SrPbSn2O6 (space group Imm2) / MACE-MPA-0 (machine-learned potential) / unit cell volume (Z = 2) 278.0 Å³ / volume per atom 13.90 Å³
CoFe (space group R3̄m, no. 166) / DFT-LDA (remark: doubtful) / unit cell volume (hexagonal axes) 57.55 Å³ / number of formula units Z 3
SnGe₂SiSe₈ (space group P2, no. 3) / revPBE0 / unit cell volume 367.2 Å³ / number of atoms in the cell 12
CoNiSi₄ (space group P4/mmm, no. 123) / GFN1-xTB (tight binding) / unit cell volume (Z = 1) 84.92 Å³ / volume per atom 14.15 Å³
SrCuSn (space group P6₃/mmc, no. 194) / HSE / unit cell volume (6 atoms) 166.3 Å³
SrCa2Si (space group P4/mmm) / GGA-PBEsol / unit cell volume (Z = 1) 131.5 Å³
TiV4Mo (space group F-43m) / r²SCAN / unit cell volume 345.6 Å³ / number of atoms in the cell 24 / volume per atom 14.40 Å³
Ni₅GaP (space group P4/mmm, no. 123) / r²SCAN / unit cell volume (7 atoms) 78.77 Å³
Chevrel-phase Mo₃Te₄ / r²SCAN / unit cell volume (hexagonal axes) 1110 Å³ / number of formula units Z 6 / volume per atom 26.42 Å³
Li16Ca6Pd7 (space group Fm-3m) / r²SCAN / unit cell volume 2188 Å³ / number of atoms in the cell 116
Tl2PdCl3Br (space group Amm2) / GGA-PBEsol / unit cell volume 424.1 Å³ / number of formula units Z 2
Li₂SrSi (space group Pmmn, no. 59) / r²SCAN / unit cell volume (8 atoms) 181.8 Å³
CdMg₆S₇ (space group R3m, no. 160) / SevenNet-0 (machine-learned potential) / unit cell volume (hexagonal axes) 989.0 Å³ / number of atoms in the cell 42
KGaO₂ (space group Ima2, no. 46) / r²SCAN / unit cell volume (16 atoms) 245.9 Å³
ZrHfGeS₆ (space group P3m1, no. 156) / r²SCAN+rVV10 / unit cell volume 194.1 Å³ / number of atoms in the cell 9
AuAg₅ (space group P4/mmm, no. 123) / AM05 / unit cell volume (6 atoms) 101.2 Å³